DFT results

At the r²SCAN level, CaYPdZn (Amm2) shows an optical reflectivity R at 450 nm of 57 %, an optical reflectivity R at 550 nm of 60 %, an optical reflectivity R at 633 nm of 68 % and an optical reflectivity R at 650 nm of 69 %. According to r²SCAN, SnZrRh2 (Pmmn) has an optical reflectivity R at 450 nm of 51 %, an optical reflectivity R at 550 nm of 50 %, an optical reflectivity R at 633 nm of 48 % and an optical reflectivity R at 650 nm of 48 %. According to r²SCAN, CuPt4Sr2P3 (P-4m2) has an optical reflectivity R at 450 nm of 45 %, an optical reflectivity R at 550 nm of 46 %, an optical reflectivity R at 633 nm of 47 % and an optical reflectivity R at 650 nm of 47 %. At the r²SCAN level, Pt2PdSrGe2 (P-3m1) shows an optical reflectivity R at 450 nm of 47 %, an optical reflectivity R at 550 nm of 59 %, an optical reflectivity R at 633 nm of 59 % and an optical reflectivity R at 650 nm of 60 %. At the r²SCAN level, Al4CuRh3La2 (P-4m2) shows an optical reflectivity R at 450 nm of 58 %, an optical reflectivity R at 550 nm of 55 %, an optical reflectivity R at 633 nm of 55 % and an optical reflectivity R at 650 nm of 57 %. According to r²SCAN, Pd8Ti (I4/mmm) has an optical reflectivity R at 450 nm of 68 %, an optical reflectivity R at 550 nm of 65 %, an optical reflectivity R at 633 nm of 65 % and an optical reflectivity R at 650 nm of 66 %. At the r²SCAN level, Ga2Au2Y (I4/mmm) shows an optical reflectivity R at 450 nm of 55 %, an optical reflectivity R at 550 nm of 55 %, an optical reflectivity R at 633 nm of 51 % and an optical reflectivity R at 650 nm of 52 %. At the r²SCAN level, Zn4PtIr2 (Cmmm) shows an optical reflectivity R at 450 nm of 45 %, an optical reflectivity R at 550 nm of 52 %, an optical reflectivity R at 633 nm of 55 % and an optical reflectivity R at 650 nm of 56 %. At the r²SCAN level, SnAlHf4N2 (P-6m2) shows an optical reflectivity R at 450 nm of 54 %, an optical reflectivity R at 550 nm of 49 %, an optical reflectivity R at 633 nm of 50 % and an optical reflectivity R at 650 nm of 51 %. According to r²SCAN, FeYBN (P4/nmm) has an optical reflectivity R at 450 nm of 41 %, an optical reflectivity R at 550 nm of 38 %, an optical reflectivity R at 633 nm of 39 % and an optical reflectivity R at 650 nm of 40 %. At the r²SCAN level, Mg5Rh6Bi (Cmmm) shows an optical reflectivity R at 450 nm of 52 %, an optical reflectivity R at 550 nm of 55 %, an optical reflectivity R at 633 nm of 57 % and an optical reflectivity R at 650 nm of 57 %. According to r²SCAN, InPtSi (P4/nmm) has an optical reflectivity R at 450 nm of 45 %, an optical reflectivity R at 550 nm of 44 %, an optical reflectivity R at 633 nm of 50 % and an optical reflectivity R at 650 nm of 54 %. According to r²SCAN, Cu6Zr2Mg (P6/mmm) has an optical reflectivity R at 450 nm of 53 %, an optical reflectivity R at 550 nm of 56 %, an optical reflectivity R at 633 nm of 65 % and an optical reflectivity R at 650 nm of 67 %. At the r²SCAN level, filled skutterudite SnCo4Sb12 shows an optical reflectivity R at 450 nm of 63 %, an optical reflectivity R at 550 nm of 61 %, an optical reflectivity R at 633 nm of 59 % and an optical reflectivity R at 650 nm of 59 %. According to r²SCAN, InPd5Ge (P4/mmm) has an optical reflectivity R at 450 nm of 60 %, an optical reflectivity R at 550 nm of 63 %, an optical reflectivity R at 633 nm of 66 % and an optical reflectivity R at 650 nm of 66 %. At the r²SCAN level, AgRu3Sc4 (P4/mmm) shows an optical reflectivity R at 450 nm of 39 %, an optical reflectivity R at 550 nm of 46 %, an optical reflectivity R at 633 nm of 55 % and an optical reflectivity R at 650 nm of 56 %.